delta′-NbN (P63/mmc), valence-band holes | HSE06 with spin–orbit coupling | highest power factor over relaxation time (300 K): 1.2 ×10¹⁰ W/(m K² s) | highest power factor over relaxation time (600 K): 5.0 ×10¹⁰ W/(m K² s) | highest power factor over relaxation time (900 K): 11 ×10¹⁰ W/(m K² s)
CsEr6CI12 (R-3) | r2SCAN+rVV10 | elastic constant (C15): 0.6 GPa
MgIrPtGa (F-43m) | DFT (r2SCAN) | nearest neighbours (Ir–Ga): 2.66 Å | nearest neighbours (Mg–Pt): 2.66 Å
Zr4Cu3 (I4/mmm), (110) facet | DFT (r2SCAN) | work function: 4.0 eV
zinc-blende InP (F-43m), substitutional N impurity at the P site complexed with a substitutional N impurity at the P site (N_{P}–N_{P}) | hybrid DFT (HSE06) | net spin moment (charge 0): 0 μB
zinc-blende BeS (F-43m), Li on Be's site | DD-RSH-CAM (remark: further charges may be stable) | transition level above valence band (+1/0): 0.30 eV | transition level below conduction band (+1/0): 4.40 eV | transition level above valence band (0/-1): 0.88 eV | transition level below conduction band (0/-1): 3.82 eV
VTe2I2 (C2/m), (001) facet | r2SCAN+D4 | surface energy: 0.1 J/m²
Rh3GaAs (P4/nmm) | DFT (r2SCAN) | magnetic moment: 0.0 μB per atom